Calculated properties

## FePd3Ni4 (No. 139)
r²SCAN results
unit cell volume (Z = 2): 199.9 Å³

## CsCuZrS3 (No. 63)
vdW-DF-cx results
volume of the conventional unit cell (Z = 4): 555.1 Å³

## La2Pd4Al3Si (No. 115)
r2SCAN+SOC results
volume of the conventional unit cell: 193.6 Å³
number of atoms in the cell: 10

## Hf3Nb3C2N4 (Cm)
GGA-PBEsol results
unit cell volume (24 atoms): 267.5 Å³
volume per atom: 11.14 Å³

## InBPAs (No. 25)
r²SCAN results
unit cell volume: 157.3 Å³
number of formula units Z: 2
volume per atom: 19.66 Å³

## InAs2Te (P4/mmm)
r2SCAN+rVV10 results
cell volume V (Z = 1): 97.76 Å³

## 1T-titanium disulphide
r2SCAN+D3(BJ) results
cell volume (3 atoms): 57.02 Å³

## CaMg2P2 (No. 164)
r2SCAN+rVV10 results
unit-cell volume: 106.5 Å³
number of formula units Z: 1

## C54 titanium disilicide
GGA-PBEsol results
conventional cell volume (24 atoms): 330.7 Å³

## trifluorosulfonium tetrafluoroborate (No. 186)
r2SCAN+D3 results
unit cell volume (Z = 2): 283.5 Å³

## red copper oxide (No. 224)
PET-OMAD-S+D3(BJ) (machine-learned potential) results
volume of the unit cell: 73.35 Å³
number of atoms in the cell: 6

## BeCN2 (R3m)
r2SCAN+rVV10 results
unit cell volume (hexagonal axes, 12 atoms): 107.0 Å³